First-principles data

We ran revPBE on Sr2PbO4-type dicadmium stannate and found that its unit-cell volume (Z = 2) is 189.3 Å³ and its volume per atom is 13.52 Å³.
When NaCrP$_2$S$_6$ (space group P2/c) is calculated with PBE, the unit cell volume (20 atoms) is 496.6 Å³.
We ran PBE on Ho$_3$Tl$_5$ (space group Cmcm) and found that its volume of the unit cell (32 atoms) is 863.4 Å³.
When Ba$_{15}$EuNi$_{16}$O$_{32}$ (space group Pmm2) is calculated with r2SCAN+U, the volume of the unit cell (64 atoms) is 995.8 Å³.
When GeV$_3$C$_3$Sn (space group Amm2) is calculated with HSE06, the unit cell volume is 231.4 Å³, the number of formula units Z is 2 and the volume per atom is 14.46 Å³.
We ran PBEsol on LiNaO$_2$ (space group P4/mmm) and found that its cell volume is 43.65 Å³ and its number of formula units Z is 1.
When TiNbGe$_2$As$_2$ (space group P4mm) is calculated with rev-vdW-DF2, the unit cell volume (Z = 1) is 103.3 Å³.
When Ca$_2$In$_3$Sn (space group Pmm2) is calculated with r²SCAN, the volume of the conventional unit cell is 161.4 Å³ and the number of atoms in the cell is 6.
We ran LDA on Cd4Zn2Se3STe2 (space group C2) and found that its unit cell volume (24 atoms) is 641.5 Å³ and its volume per atom is 26.73 Å³.
When Cd$_4$ZnTe$_5$ (space group R3m) is calculated with r2SCAN+rVV10, the unit cell volume (hexagonal axes) is 999.6 Å³ and the number of formula units Z is 3.
We ran PBEsol on Ta$_2$Os (space group P-3m1) and found that its volume of the unit cell (6 atoms) is 97.10 Å³ and its volume per atom is 16.18 Å³.
We ran r²SCAN on HfIr$_5$Ga$_2$ (space group P4/mmm) and found that its unit cell volume (8 atoms) is 120.2 Å³.
We ran EAM (force field) on Co$_3$Ni$_4$Pd (space group P2/m) and found that its unit cell volume is 92.54 Å³ and its number of formula units Z is 1.
When Mg$_2$Zn$_3$S$_4$Te (space group R3m) is calculated with HSE06, the unit cell volume (hexagonal axes) is 685.2 Å³ and the number of formula units Z is 3.
When L12 MnPt$_3$ is calculated with MACE-MPA-0 (machine-learned potential), the unit-cell volume (4 atoms) is 60.66 Å³.
When MgSc$_2$SnN$_4$ (space group Pmm2) is calculated with HSE06, the cell volume V (Z = 1) is 105.6 Å³ and the volume per atom is 13.21 Å³.